Simulation summary

Sc4IrAl12 (Im-3m) / DFT (r2SCAN) / unscreened Drude plasma frequency ħω_p 3.42 eV / lowest-energy plasmon 15.86 eV / total solar absorptance of an opaque surface 39 % / visible light transmittance of a 10 nm film 17 % / mean ε2 over 800–2500 nm (interband only, no Drude term) 45
ScMg6Zn6 (Immm) / DFT (r2SCAN) / L* 89 / colour parameter a* 0.00 / CIE b* -1 / chroma (C*ab) 1
orthorhombic Ba₅Ga₆O₁₄ (Cmc2₁) / hybrid DFT (HSE06) / calculated smallest direct gap 4.69 eV
(101̄0) hexagonal Ba₂Mg₆Sn₃ surface (P6̄2m), 15.1 Å slab / hybrid DFT (HSE06) / DOS near EF (about ±0.2 eV) 0.286 states/eV per atom
tetragonal LaNbRu₂ (P4/mmm) / DFT (r2SCAN) / occupation n_4d per Ru atom 7.3 / centre of gravity of the occupied Ru 4d states with respect to the Fermi energy -2.34 eV
SrV2(PO4)2·2H2O (C2/m) / r2SCAN+U / occupation n_2p per O atom 5.1 / VBM-referenced center of mass of the occupied O 2p partial DOS -5.82 eV
monoclinic C₃Nb₂Ta₂ (C2/m) / DFT (r2SCAN) / elastic stiffness C46 -17.8 GPa
cubic BaMnO₆SrTe (F4̄3m) / DFT (PBEsol) (remark: not the ground state) / enthalpy of formation -2.07 eV/atom
rhombohedral AuHf₃SnZr₃ (R3) / DFT (LDA) / DOS near EF (about ±0.4 eV) 0.855 states/eV per atom
YPtIn2 (Cmcm) / DFT (r2SCAN) (remark: metallic, and in good metals electrons carry most of the heat) / ratio of bulk modulus to shear modulus 2.32 / vl 4.04 km/s / transverse sound velocity 2.12 km/s / average sound speed v_avg 2.37 km/s / θD 252 K / minimum lattice contribution to the thermal conductivity 0.59 W/m·K
triclinic CaCO₃ (calcium carbonate) (P1̄) / DFT (r2SCAN) / Eg (r2SCAN, no SOC) 5.49 eV
tetragonal BaCdFP (P4/nmm), n-type carriers / HSE06 + SOC / absolute Seebeck coefficient S(T = 900 K) at doping level N = 1e+18 cm⁻³ -521 μV K⁻¹ / absolute Seebeck coefficient S(T = 900 K) at doping level N = 1e+19 cm⁻³ -325 μV K⁻¹ / absolute Seebeck coefficient S(T = 900 K) at doping level N = 1e+20 cm⁻³ -150 μV K⁻¹